DFT results

Formula & Symmetry & Case & Method & Remark & Result \\
\hline
orthorhombic Sr2Ta2O7 (strontium pyrotantalate) & Cmcm & free carriers (electrons) & HSE06 + SOC & - & maximum PF/τ at 300 K 4.5 ×10¹⁰ W/(m K² s); maximum PF/τ at 600 K 9.6 ×10¹⁰ W/(m K² s); maximum PF/τ at 900 K 18 ×10¹⁰ W/(m K² s) \\
orthorhombic RbAuTe & Pmma & free carriers (electrons) & HSE06 + SOC & - & maximum PF/τ at 300 K 4.0 ×10¹⁰ W/(m K² s); maximum PF/τ at 600 K 11 ×10¹⁰ W/(m K² s); maximum PF/τ at 900 K 19 ×10¹⁰ W/(m K² s) \\
cubic Pt3In7 & Im-3m & free carriers (electrons) & HSE06 + SOC & - & maximum PF/τ at 300 K 0.56 ×10¹⁰ W/(m K² s); maximum PF/τ at 600 K 0.30 ×10¹⁰ W/(m K² s); maximum PF/τ at 900 K 0.33 ×10¹⁰ W/(m K² s) \\
trigonal ordered Ba0.5Ca0.5CO3 & P321 & free carriers (electrons) & HSE06 + SOC & - & maximum PF/τ at 300 K 4.1 ×10¹⁰ W/(m K² s); maximum PF/τ at 600 K 11 ×10¹⁰ W/(m K² s); maximum PF/τ at 900 K 16 ×10¹⁰ W/(m K² s) \\
AsSeS & C2/m & electrons & r2SCAN + SOC & The undoped crystal's own electrons and holes change the coefficient by 10 μV/K or more up to 10¹⁹ per cm³ at 600 K and up to 10²⁰ at 900 K, and the second set's often at heavier doping and lower temperature too. Those values hang on the gap, and on giving electrons and holes the same relaxation time. r2SCAN usually makes a gap too narrow. HSE06 gives these bands a gap of 0.69 eV & largest ratio of power factor to scattering time at 300 K with a thermopower of at least 100 μV/K in magnitude 4.8 ×10¹⁰ W/(m K² s); largest ratio of power factor to scattering time at 600 K with a thermopower of at least 100 μV/K in magnitude 17 ×10¹⁰ W/(m K² s); largest ratio of power factor to scattering time at 900 K with a thermopower of at least 100 μV/K in magnitude 38 ×10¹⁰ W/(m K² s) \\
monoclinic ordered In0.5GaAl0.5O3 & C2/c & hole carriers & r2SCAN + SOC & - & maximum PF/τ at 300 K 18 ×10¹⁰ W/(m K² s); maximum PF/τ at 600 K 29 ×10¹⁰ W/(m K² s); maximum PF/τ at 900 K 31 ×10¹⁰ W/(m K² s) \\
tetragonal Al2CS & P-4m2 & hole carriers & r2SCAN + SOC & The undoped crystal's own electrons and holes change the coefficient by 10 μV/K or more up to 10¹⁸ per cm³ at 900 K, and the second set's often at heavier doping and lower temperature too. Those values hang on the gap, and on giving electrons and holes the same relaxation time. r2SCAN usually makes a gap too narrow. HSE06 gives these bands a gap of 1.18 eV & largest ratio of power factor to scattering time at 300 K with a thermopower of at least 100 μV/K in magnitude 11 ×10¹⁰ W/(m K² s) \\
orthorhombic BaB2Se6 & Cmce & free carriers (electrons) & HSE06 + SOC & - & maximum PF/τ at 300 K 13 ×10¹⁰ W/(m K² s); maximum PF/τ at 600 K 27 ×10¹⁰ W/(m K² s); maximum PF/τ at 900 K 35 ×10¹⁰ W/(m K² s) \\